DFT results

We ran r2SCAN + SOC on orthorhombic BaCuMnS3 [Cmcm, No. 63] and found that its m_orb(Cu) for M ∥ a is 0.016 μ_B and its Cu orbital magnetic moment (spin quantization axis along b) is 0.015 μ_B.

When monoclinic GePO3F [P21/c, No. 14] is calculated with r2SCAN+rVV10, the 2p orbital population per O atom (occupied states) is 5.0, the occupied O 2p band centre relative to the VBM is -3.94 eV, the 2p orbital population per F atom (occupied states) is 5.5 and the occupied F 2p band centre relative to the VBM is -5.92 eV.

We ran r2SCAN+D3(BJ) on SnO [Cmce] (at 4 GPa) and found that its electron band mass is 0.26 mₑ.

When orthorhombic LaAuOS [Cmme, No. 67] (temperature: 300 K) is calculated with DFT (r2SCAN), the median MFP of heat-carrying phonons is 15 nm, the κ-weighted median phonon speed is 1.7 km s⁻¹ and the median relaxation time of heat-carrying phonons is 9.4 ps.

When a complex of C at the S position and N at the S position in 2H-MoS2 [P63/mmc, No. 194] is calculated with DFT (r2SCAN), the binding energy of the complex for C_S (q = 0) + N_S (q = -1) → (C_S–N_S) (q = -1) (positive means attraction) is 0.60 eV.

When hexagonal TbPdIn [P-62m, No. 189] is calculated with DFT (r2SCAN), the ΔHf is -0.92 eV atom⁻¹.

We ran DFT (r2SCAN) on orthorhombic ordered Hf2.5Zr2.5Ga3 [Amm2, No. 38] and found that its μ_0M_s is 0.053 T and its degree of spin polarisation at the Fermi energy is 0.0 %.

We ran hybrid DFT (HSE06) on tetragonal K2MgGeSe4 [I-42m, No. 121] and found that its theoretical electronic band gap is 2.91 eV.

When the orthorhombic ordered Cd0.25Zn0.75Se (010) surface [Amm2, No. 38] (top layer CdZnSe2, then Se, from the bulk band edges) is calculated with r2SCAN+rVV10, the surface electron affinity χ is 4.36 eV.

We ran DFT (r2SCAN) on orthorhombic LuB3 [Pmma, No. 51] (remark: the crystal is unstable) and found that its energy released on reaction with solid magnesium is 0.08 eV per Mg atom.

When cubic SiC2N4 (110)/trigonal HfSe2 (0001) is calculated with r2SCAN+rVV10 with HSE06 band edges, the valence band lineup (film measured from the substrate) is -3.05 eV and the conduction band lineup (film measured from the substrate) is 1.52 eV.

We ran r2SCAN+rVV10 on monoclinic C34H22S4 [C2/m, No. 12] and found that its m*_DOS (electrons) is 3.5 mₑ, its NC (300 K) is 1.7e+20 cm^-3, its energy offset of the second conduction band from the first is 0.45 eV, its effective hole mass is 2.0 mₑ, its valence-band density-of-states effective mass is 2.3 mₑ and its effective density of states at the valence band edge at 300 K is 8.8e+19 cm^-3.

We ran DFT (r2SCAN) on monoclinic CuAsF6 [C2/m, No. 12] and found that its 3d orbital population per Cu atom (occupied states) is 9.7, its occupied Cu 3d band centre relative to the VBM is -0.52 eV, its 4s orbital population per As atom (occupied states) is 0.8, its occupied As 4s band centre relative to the VBM is -12.50 eV, its 4p orbital population per As atom (occupied states) is 0.9 and its occupied As 4p band centre relative to the VBM is -9.59 eV.

We ran r2SCAN+U on trigonal SrMnTeO6 [P312, No. 149] and found that its root-mean-square displacement of strontium along the c axis at 298 K is 0.075 Å, its rms vibrational amplitude of strontium in a direction perpendicular to c at 298 K is 0.091 Å, its root-mean-square displacement of manganese along the c axis at 298 K is 0.078 Å, its rms vibrational amplitude of manganese in a direction perpendicular to c at 298 K is 0.060 Å, its root-mean-square displacement of tellurium along the c axis at 298 K is 0.073 Å and its rms vibrational amplitude of tellurium in a direction perpendicular to c at 298 K is 0.058 Å.

When Ba2SrIrO6 [Fm-3m] is calculated with DFT (r2SCAN), the average spin moment per Ir atom including induced moments is 2.84 μ_B.

We ran r2SCAN shifted to the HSE06 gap on BaP4O11 [P21/c] and found that its long-wavelength refractive index is 1.48, its clamped-ion dielectric permittivity ε(∞) is 2.19, its refractive index at 589 nm is 1.49, its long-wavelength refractive-index anisotropy is 0.034, its refractive-index anisotropy at 589 nm is 0.035 and its Vd is 77.

When orthorhombic Cs2Hg3S4 [Ibam, No. 72] is calculated with r2SCAN+rVV10, the mean Bader basin volume V_Bader of Cs is 35.7 Å3, the mean Bader basin volume V_Bader of Hg is 24.5 Å3 and the mean Bader basin volume V_Bader of S is 29.1 Å3.

When ScAgSSe [R3m] is calculated with r2SCAN-L, the mh* (harmonic average over directions) is 0.440 mₑ.

When monoclinic BiMoS [C2/m, No. 12] is calculated with r2SCAN+rVV10, the principal component of the electric field gradient at the bismuth site is -68.3 ×10²¹ V/m², the Bi-site field-gradient asymmetry parameter is 0.55, the magnitude of the Bi quadrupole coupling constant is 697 MHz, the highest Bi NQR frequency is 113 MHz, the principal component of the electric field gradient at the molybdenum site is -3.89 ×10²¹ V/m² and the Mo-site field-gradient asymmetry parameter is 0.22.

When TaNbCo [P4/nbm] is calculated with MACE-MPA-0 (machine-learned potential), the ΔHf is -0.22 eV atom⁻¹.

We ran RPA, on RPBE's structures on the (02-21) surface of Ta2V3Os [R-3m] and found that its RPA adsorption energy of CO is -3.31 eV.

We ran r2SCAN+rVV10 on rhombohedral Na2TlSbCl6 [R3, No. 146] and found that its me* in the ab plane is 2.5 mₑ and its electron effective mass me* along the c direction is 2.7 mₑ.

We ran WC on trigonal NiAgPd2Al2 [P3m1, No. 156] and found that its density of electronic states g(E) within roughly 0.2 eV on either side of the Fermi level is 0.425 states/eV per atom.

When the tetragonal Sc5Zn4Al (110) surface [P4/mmm, No. 123] (9.3 Å thick layer) is calculated with DFT (r2SCAN), the work function is 3.86 eV.

We ran PBEsol + SOC on cubic Mg4Ir7As6 [Im-3m, No. 229] and found that its superconducting pairing gap is 0.015 meV, its superconducting London penetration depth is 100 nm, its ξ is 3600 nm, its electronic specific heat coefficient γ including electron-phonon enhancement is 13 mJ/(K² mol of formula units), its spin-summed Fermi-level DOS is 0.23 per eV per atom and its ωp is 2.2 eV.

We ran MACE-MPA-0 (machine-learned potential) on hexagonal SmNi3B2 [P6/mmm, No. 191] (remark: doubtful: it relaxed to a cell whose proportions differ from the given one's by over 8%) and found that its elastic constant C44 is 91.39 GPa, its νH is 0.277, its longitudinal sound speed in the polycrystalline material is 6.035 km s⁻¹, its vt (polycrystal) is 3.349 km s⁻¹ and its elastic-constant Debye temperature TD is 492.2 K.

When the orthorhombic Cu3GaTe4 (100) surface [Pmn21, No. 31] is calculated with r2SCAN+rVV10, the surface energy γ is 0.54 J/m².

We ran DFT (r2SCAN) on monoclinic Y3Zr2TaN6 [C2/m, No. 12] and found that its T_vis of a 10 nm film is 78 %, its spectral width of the indefinite-permittivity range is 0.00 eV and its absorptive part ε2 of the interband dielectric function averaged from 800 to 2500 nm is 23.

When monoclinic Ca3Fe2TiO8 [P21, No. 4] is calculated with r2SCAN+U and HSE06, the C44 is 75.8 GPa, the C55 is 77.4 GPa, the C66 is 61.7 GPa, the C15 is 0.1 GPa, the C25 is -2.6 GPa and the C35 is -0.4 GPa.

We ran DFT (r2SCAN) on the tetragonal NiSi3P4 (211) surface [I-42m, No. 121] (NM calculation) (remark: may be polar) and found that its surface energy γ is 1.04 J/m².

We ran HISS+SOC on tetragonal MoGeAs [P4/nmm, No. 129] (using the NbGeAs cell parameters) and found that its theoretical electronic band gap is 0.00 eV.

When tetragonal Hg3BeTe4 [I-42m, No. 121] is calculated with r2SCAN+rVV10 (remark: without LO-TO splitting), the ω_max(Γ) is 423 cm⁻¹.